Formula  Symmetry  System  Theory  Remark  Result
AgLaO2  P63/mmc, No. 194  -  PBEsol+U  -  calculated band-gap energy 2.83 eV
V3MoRu2  P4/mmm  -  r²SCAN  -  DOS at the Fermi level 0.73 per eV per atom
FeO4Sb  Cmmm, No. 65  -  r2SCAN+U  -  conduction-band effective mass along a 0.42 m_e; electron effective mass along the c axis 0.51 m_e; electron m* (∥ b) 1.0 m_e
NpRb3S4  P2/c, No. 13  -  r2SCAN+rVV10  -  dNN(Np–S) 2.56 Å; dNN(Rb–S) 3.15 Å
La2RuPdGe2  P-4m2  -  r²SCAN  -  calculated band-gap energy 0.00 eV
amorphous Zn72Sn18Hf10 oxide  -  -  r2SCAN with HSE06's shift  a learned potential made the glass  refractive index at 633 nm 2.036
Ti2MnIr2PdAl2  P-4m2  -  r²SCAN  -  rigidity modulus 99.8 GPa; Young's modulus 260 GPa; lateral contraction ratio ν 0.30; ρ_calc 10.4 g/cm3; hydrostatic bulk modulus 219 GPa; universal anisotropy factor AU 0.43
CsMnSe2  C2/c, No. 15  -  r2SCAN+rVV10  -  first-order pressure coefficient of the electronic gap -85.1 meV/GPa; calculated dE_g/d ln V 1.28 eV; calculated hydrostatic deformation potential of the lowest direct gap (dE/d ln V) 0.68 eV; normalized volume derivative of the magnetic moment, (V/M)(dM/dV) 0.13; hydrostatic bulk modulus 15.1 GPa
Cs2Te2  Pbam, No. 55  -  r2SCAN+rVV10  -  average Cs vibrational frequency ωav 58 1/cm; average Te vibrational frequency ωav 78 1/cm
Al2FePd6  Fmmm, No. 69  -  OFR2  -  N(E) within ~0.2 eV of EF 0.577 states/eV per atom; spin polarization near EF -42.02 %; largest local spin magnetic moment μ_spin 3.146 Bohr magnetons
La2Mo4O15  P21/c, No. 14  ε_biax = +0.5% in the (001) plane  r2SCAN0+SOC  -  calculated band-gap energy 5.75 eV
CoF6Hf  R-3, No. 148  -  PBEsol+SOC  -  magnetization M 0.37 Bohr magnetons per atom
Ti2Ag2CoCuAl2  P-4m2  -  LDA  -  N(E) within ~0.2 eV of EF 0.588 states/eV per atom; Hill shear modulus 36.30 GPa; Hill Young's modulus EH 101.3 GPa; elastic modulus C11 241.3 GPa; elastic modulus C12 91.93 GPa; elastic modulus C13 150.3 GPa
TiV2(0 0 1) surface  I4/mmm, No. 139  -  the study of adsorption in BEEF-vdW (on RPBE's structures)  -  Bayesian error estimate for the CO adsorption energy (BEEF-vdW) 0.25 eV
AsIn3NSb(0 1 0) surface  Cm, No. 8  4.1 Å slab  r2SCAN+SOC  -  surface ionization energy 5.29 eV
Pt3Rh  Pm-3m, No. 221  -  BEEF-vdW  -  N(E) within ~0.2 eV of EF 1.960 states/eV per atom; directionally averaged bare plasma frequency 7.683 eV; directionally averaged resistivity–mean free path product 3.738 10⁻¹⁶ Ω m²
stibnite-type BiSbSe3  -  Bi_i center  r2SCAN+rVV10 with HSE06 band edges  further charges may be stable  zero-phonon transition energy for electron capture by the q = +2 defect 0.72 eV; photoluminescence peak energy for radiative recombination of a conduction-band electron with the defect in charge state +2 0.40 eV; spectral width of the emission at T = 300 K (e⁻ capture, initial q = +2) 0.31 eV
Al2InO6Sc  P-3m1, No. 164  -  mBEEF  -  electron effective mass 0.49 m_e
Al3AsGaP2Sb  Cm, No. 8  -  r2SCAN+D3(BJ)  -  mean atomic volume 22.8 Å3/atom
Mg4RhY  Pmma, No. 51  -  r²SCAN  -  main component Vzz of the EFG tensor at Y 4.74 ×10²¹ V/m²; asymmetry parameter of the electric field gradient at Y 0.35; main component Vzz of the EFG tensor at Rh -5.14 ×10²¹ V/m²; asymmetry parameter of the electric field gradient at Rh 0.98
YAsS  I4/mmm  -  r²SCAN  -  distance between nearest arsenic atoms 2.70 Å; dNN(Y–S) 2.79 Å
InMn2Na3Se6  C2/m, No. 12  -  r²SCAN  -  magnetization M 0.67 Bohr magnetons per atom
Ba3LaMn2O8  Amm2, No. 38  -  r2SCAN+U  -  calculated width of the forbidden gap in the insulating spin sub-band 3.19 eV
CuRhSe2  R-3m  -  r²SCAN  -  first-order pressure coefficient of the electronic gap -15.0 meV/GPa; calculated dE_g/d ln V 1.25 eV; calculated hydrostatic deformation potential of the lowest direct gap (dE/d ln V) 0.55 eV; hydrostatic bulk modulus 83.2 GPa
NaInS2  I-42d  -  PBEsol  -  Debye temperature from elastic wave velocities 187.4 K
C12H16GaNO5W  P-1, No. 2  -  r2SCAN+rVV10  -  Ga quadrupolar coupling magnitude 74.2 MHz; maximum gallium nuclear quadrupole resonance (NQR) frequency 40.1 MHz; main component Vzz of the EFG tensor at W 16.3 ×10²¹ V/m²; asymmetry parameter of the electric field gradient at W 0.22
Mo2RhNi  Pmmm  (110) surface, 8.8 Å film  r²SCAN  -  calculated band-gap energy 0.00 eV
NbPd7  I4/mmm, No. 139  -  r²SCAN  -  rigidity modulus 76 GPa; Young's modulus 202 GPa
AuCuGaMg  F-43m, No. 216  -  r²SCAN  -  calculated band-gap energy 0.00 eV
MnTeY3  P21/m, No. 11  -  r2SCAN+rVV10  -  main component Vzz of the EFG tensor at Mn -3.27 ×10²¹ V/m²; asymmetry parameter of the electric field gradient at Mn 0.66; Mn quadrupolar coupling magnitude 26.1 MHz; maximum manganese nuclear quadrupole resonance (NQR) frequency 7.31 MHz; main component Vzz of the EFG tensor at Te -9.12 ×10²¹ V/m²; asymmetry parameter of the electric field gradient at Te 0.29
Ca2Lu2TaN5  C2  -  r²SCAN  -  bulk modulus B0 145 GPa
CsFeIrO6  P312, No. 149  -  r2SCAN+U  -  main component Vzz of the EFG tensor at Cs -3.32 ×10²¹ V/m²; asymmetry parameter of the electric field gradient at Cs 0.00; Cs quadrupolar coupling magnitude 0.275 MHz; maximum cesium nuclear quadrupole resonance (NQR) frequency 0.059 MHz; main component Vzz of the EFG tensor at Fe -0.57 ×10²¹ V/m²; asymmetry parameter of the electric field gradient at Fe 0.00